Calculated properties

Within r2SCAN+U ΔSCF, scaled to measurement, LaYI2Cl4 [Amm2, no. 38] is found to have an estimated lowest 4f→5d absorption energy of Ce³⁺ of 3.17 eV.
NdSb2 [Cmce, no. 64] was studied in r2SCAN+rVV10, where its ħω_p (intraband, unscreened) equals 3.84 eV, its smallest principal Drude plasma energy ħω_p equals 0.99 eV, its lowest-energy plasmon equals 15.25 eV, its absorptance averaged over the solar spectrum in the opaque limit equals 46 %, its visible light transmittance of a 10 nm film equals 36 % and its width of the energy range where the principal components of Re ε differ in sign equals 0.56 eV.
CsNa2Au3 [P4/mmm, no. 123] was studied in PET-OMat-S (machine-learned potential), where its lowest Γ-point phonon frequency excluding acoustic modes (imaginary reported as negative) equals 30.99 cm^-1.
Ru3Al2B2 [Cmmm, no. 65] was studied in r2SCAN, where its SC transition temperature (mu star = 0.10) equals 11 K and its SC transition temperature (mu star = 0.16) equals 7.5 K.
Mn2AlO6(10-10) surface [P-31m, no. 162] (d_slab = 16.3 Å) was studied in PBEsol, where its D(E) averaged from about 0.2 eV below to about 0.2 eV above E_F equals 0.401 states/eV per atom, its degree of spin polarisation around E_F equals 98.31 % and its maximum atom-resolved spin moment equals 2.268 Bohr magnetons.
Lu2AcS4 [Cmcm, no. 63] was studied in r2SCAN, where its volume per atom equals 23.6 Å³ per atom.
BiNiO3 [P2_1/c, no. 14] (temperature: 300) was studied in r2SCAN, where its four-phonon contribution to the total scattering rate of heat-carrying phonons at 300 K (BTE, r2SCAN) equals 12.6 % and its thermal-conductivity-weighted median phonon mean free path at 300 K from r2SCAN BTE calculations equals 26.0 nm.
Within r2SCAN, KCr3S5 [C2/m] is found to have an elastic stiffness constant C11 of 73.3 GPa, an elastic stiffness constant C12 of 24.4 GPa, an elastic stiffness constant C13 of 40.0 GPa, an elastic stiffness constant C22 of 145 GPa, an elastic stiffness constant C23 of 39.4 GPa and an elastic stiffness constant C33 of 118 GPa.